Calculated properties

[PBEsol+DMFT at 600 K with a fixed double counting] VNiTe₂ in Pmna, double counting: fixed, bands: pbesol, kelvin: 600: magnetic ions' share of the states at the poorer edge of the gap by DMFT, taken as 0 if there is no gap or a wide band sets it = 0.00 %, electronic heat capacity coefficient by DMFT = 11.6 mJ/(mol K²)
[PBEsol+DMFT at 600 K with a fixed double counting] WMn5Al6Si6 in P4mm, double counting: fixed, bands: pbesol, kelvin: 600: magnetic ions' share of the states at the poorer edge of the gap by DMFT, taken as 0 if there is no gap or a wide band sets it = 0.00 %, electronic heat capacity coefficient by DMFT = 5 mJ/(mol K²)
[PBEsol+DMFT at 600 K with a fixed double counting] Y6Ni2Rh in Immm: magnetic ions' share of the states at the poorer edge of the gap by DMFT, taken as 0 if there is no gap or a wide band sets it = 0.00 %, electronic heat capacity coefficient by DMFT = 20.16 mJ/(mol K²)
[PBEsol+DMFT at 600 K with a fixed double counting] Mn₂TiHf in Fm-3m, double counting: fixed, bands: pbesol, kelvin: 600: magnetic ions' share of the states at the poorer edge of the gap by DMFT, taken as 0 if there is no gap or a wide band sets it = 0.00 %, electronic heat capacity coefficient by DMFT = 31.2 mJ/(mol K²)
[PBEsol+DMFT at 600 K with a fixed double counting] SmCoGe in P4/nmm, double counting: fixed, bands: pbesol, kelvin: 600 (remark: 4f levels left out): magnetic ions' share of the states at the poorer edge of the gap by DMFT, taken as 0 if there is no gap or a wide band sets it = 0.00 %, electronic heat capacity coefficient by DMFT = 18 mJ/(mol K²)
[PBEsol+DMFT at 600 K with a fixed double counting] AlFeSi in Cmce: magnetic ions' share of the states at the poorer edge of the gap by DMFT, taken as 0 if there is no gap or a wide band sets it = 0.00 %, electronic heat capacity coefficient by DMFT = 18.3 mJ/(mol K²)
[PBEsol+DMFT at 600 K] HgCuNa₄O₃ in P4/mmm, double counting: following, bands: pbesol, kelvin: 600: magnetic ions' share of the states at the poorer edge of the gap by DMFT, taken as 0 if there is no gap or a wide band sets it = 0.00 %, electronic heat capacity coefficient by DMFT = 6.3 mJ/(mol K²)
[PBEsol+DMFT at 600 K with a fixed double counting] BeNiB in Pnma, double counting: fixed, bands: pbesol, kelvin: 600: magnetic ions' share of the states at the poorer edge of the gap by DMFT, taken as 0 if there is no gap or a wide band sets it = 0.00 %, electronic heat capacity coefficient by DMFT = 3 mJ/(mol K²)
[r²SCAN+DMFT at 600 K with a fixed double counting] orthorhombic Mn₂B: magnetic ions' share of the states at the poorer edge of the gap by DMFT, taken as 0 if there is no gap or a wide band sets it = 0.00 %, electronic heat capacity coefficient by DMFT = 8.19 mJ/(mol K²) [experiment: Mn2B (phase not stated): Sommerfeld coefficient 13.761 mJ/(mol K²)]
[PBEsol+DMFT at 600 K with a fixed double counting] Fe₄Mn₃CrTi₃Zr in R3m, double counting: fixed, bands: pbesol, kelvin: 600: magnetic ions' share of the states at the poorer edge of the gap by DMFT, taken as 0 if there is no gap or a wide band sets it = 0.00 %, electronic heat capacity coefficient by DMFT = 101 mJ/(mol K²)
[PBEsol+DMFT at 600 K with a fixed double counting] NiCr₃Si₄ in R3, double counting: fixed, bands: pbesol, kelvin: 600: magnetic ions' share of the states at the poorer edge of the gap by DMFT, taken as 0 if there is no gap or a wide band sets it = 0.00 %, electronic heat capacity coefficient by DMFT = 28.0 mJ/(mol K²)
[r²SCAN+DMFT at 600 K with a fixed double counting] NiMn₅Ti₄Ge₂ in Amm2, double counting: fixed, bands: r2scan, kelvin: 600: magnetic ions' share of the states at the poorer edge of the gap by DMFT, taken as 0 if there is no gap or a wide band sets it = 0.00 %, electronic heat capacity coefficient by DMFT = 55 mJ/(mol K²)